{"compound": "LiTlCl4", "space_group": "P21/c", "method": "r²SCAN+rVV10", "unit cell volume [Å³]": 284.0, "number of atoms in the cell": 12, "volume per atom [Å³]": 23.67}
{"compound": "Sc4PtNi2Ga", "space_group": "R-3m", "method": "vdW-DF2", "unit cell volume (hexagonal axes) [Å³]": 434.9, "number of formula units Z": 3}
{"compound": "rubidium silicofluoride", "space_group": "Fm-3m", "method": "SevenNet-0 (machine-learned potential)", "unit cell volume (Z = 4) [Å³]": 635.8}
{"compound": "Ti3Co3Pt2Al2", "space_group": "C2/m", "method": "r2SCAN", "unit cell volume (Z = 2) [Å³]": 276.8}
{"compound": "MgSnO2", "space_group": "P4mm", "method": "PBE+D3(BJ)", "unit cell volume (Z = 1) [Å³]": 68.38}
{"compound": "FrNaTe", "space_group": "P4/nmm", "method": "PET-MAD-S 1.6 (machine-learned potential)", "unit cell volume [Å³]": 249.3, "number of formula units Z": 2}
{"compound": "Fe2SeTe", "space_group": "Pmmn", "method": "MACE-MPA-0 (machine-learned potential)", "unit cell volume [Å³]": 138.2, "number of atoms in the cell": 8, "volume per atom [Å³]": 17.27}
{"compound": "hexagonal titanium diboride", "method": "r2SCAN", "unit cell volume (Z = 1) [Å³]": 25.53}
{"compound": "SbAsSSe2", "space_group": "C2/m", "method": "SCAN+rVV10", "unit cell volume [Å³]": 487.2, "number of formula units Z": 4}
{"compound": "Ni3Pt3Sn2", "space_group": "Pmmm", "method": "r2SCAN", "unit cell volume (Z = 1) [Å³]": 116.6}
{"compound": "AlBNP", "space_group": "P3m1", "method": "PET-OMat-S (machine-learned potential)", "unit cell volume (Z = 1) [Å³]": 46.56}
{"compound": "BaTlPb", "space_group": "P3m1", "method": "PBEsol", "unit cell volume (Z = 1) [Å³]": 106.7, "volume per atom [Å³]": 35.58}